Computed values

Within r²SCAN+rVV10, MgMnRu$_4$Ga$_2$ (space group P4/mmm, tetragonal) (at 7.5 GPa) is found to have a net magnetic moment μ of 0.18 μ_B/atom.
NaPaSe2S (space group Cmcm) was studied in r²SCAN+rVV10, where its V$_{zz}$ at the Na nucleus equals 0.31 ×10²¹ V/m², its η of the EFG at Na equals 0.30, its magnitude of e²qQ/h at the Na site equals 0.789 MHz, its frequency of the uppermost Na NQR line equals 0.400 MHz, its V$_{zz}$ at the Pa nucleus equals 20.6 ×10²¹ V/m² and its η of the EFG at Pa equals 0.08.
Within r²SCAN, AgPtF$_6$ (space group P$\bar{1}$, triclinic) is found to have a net magnetic moment μ of 0.12 μ_B/atom.
Within HSE, MgMoN$_2$ (space group P6$_3$/mmc, hexagonal) is found to have a calculated max. energy gap near E$_F$ of 1.260 eV and a calculated HOMO-LUMO energy gap ΔE$_{HL}$ of 1.260 eV.